Calculated properties

Cs2NaAlBr3F3 (space group Fmm2, no. 42)
functional: MS0
volume of the unit cell: 1115 Å³
number of atoms in the cell: 40

Al6Ge5 (space group R-3c, no. 167)
functional: DFT-PBEsol
volume of the conventional unit cell (hexagonal axes): 1316 Å³
number of atoms in the cell: 66

Ba2OCl2 (space group Cmmm, no. 65)
functional: RPBE
unit cell volume: 301.0 Å³
number of atoms in the cell: 10

BaZn (space group R-3m, no. 166)
functional: PET-OMAD-S (machine-learned potential)
cell volume V (hexagonal axes, Z = 3): 191.5 Å³
volume per atom: 31.92 Å³

TiO2 (space group C2)
functional: DFT-PBEsol
unit-cell volume (24 atoms): 593.2 Å³

Li2AuSn (space group F-43m, no. 216)
functional: DFT (LDA)
volume of the unit cell: 258.4 Å³
number of atoms in the cell: 16

V2Te3 (space group P-1, no. 2)
functional: DFT-r2SCAN
cell volume V: 505.4 Å³
number of atoms in the cell: 20

Rb2K2OBr2 (space group I4/mmm, no. 139)
functional: DFT (LDA)
volume of the unit cell (14 atoms): 421.8 Å³
volume per atom: 30.13 Å³